Calculated properties

compound; symmetry; method; remark; result
AsHS₂; Pna2₁, no. 33; PBEsol; -; net moment per formula unit 0.00 μB
RhIr₄; R-3m, no. 166; r2SCAN; -; net magnetic moment 0.00 μB per formula unit
Ca₃La₄Cr₂N₈; C2/m, no. 12; r2SCAN; -; total spin moment 0.00 μB per formula unit
Ta₂Ir₆C; Fm-3m, no. 225; r2SCAN; -; magnetic moment 0.00 μB per formula unit
Ca₂CdAs₂; Cmc2₁, no. 36; HSE06+D3; -; total magnetic moment 0.00 μB per formula unit
V₂CrMoPt₈; Fmmm, no. 69; PBEsol; not the ground state; magnetic moment 1.17 μB per formula unit
Nb₆RhAu; Pm-3, no. 200; PBEsol; -; net magnetic moment 0.00 μB per formula unit
Ni₄Mn₃ScTi₈O₂₄; R3, no. 146; r2SCAN; the magnetic order is undecided; magnetic moment 2.0 μB/formula unit